With r2SCAN+U, we obtain for CsPu₂O₆ (P1̄, no. 2) a total magnetic moment of 5.00 μB/formula unit.

With r2SCAN meta-GGA, we obtain for NiAs-type MgS a total magnetic moment of 0.00 μB/formula unit.

With r2SCAN meta-GGA, we obtain for γ-Nb₅Si₃ a total magnetic moment of 0.00 μB/formula unit.

With r2SCAN meta-GGA, we obtain for EuI₃O₉ (P2₁/c, no. 14) a total magnetic moment of 6.00 μB/formula unit.

With r2SCAN meta-GGA, we obtain for Mn₂FeRh (F4̄3m, no. 216) a total magnetic moment of 2.9 μB/formula unit.

With r2SCAN+rVV10, we obtain for K₃UPu₂S₆ (C2/m, no. 12) a total magnetic moment of 13.00 μB/formula unit.

With HSE06 hybrid DFT, we obtain for LuNbO₄ (I4₁/amd, no. 141) a total magnetic moment of 0.00 μB/formula unit.

Calculations on Sc3Hf2Pb3 (P63/mcm) with r2SCAN meta-GGA yield a total magnetic moment of 0.00 μB/formula unit.

Calculations on NiSnOF5 (C2/m) with r2SCAN meta-GGA (remark: another spin order may be lower) yield a total magnetic moment of 3.00 μB/formula unit.

Calculations on Mn2Br3Cl3 (R3) with r2SCAN+rVV10 yield a total magnetic moment of 8.0 μB/formula unit.

With r2SCAN meta-GGA, we obtain for TiVF6 (Fm-3m) a total magnetic moment of 0.00 μB/formula unit.

Calculations on BiCu₁₆Zn₇AlGe₇S₃₂ (P4̄2m, no. 111) with B3LYP yield a total magnetic moment of 0.00 μB/formula unit.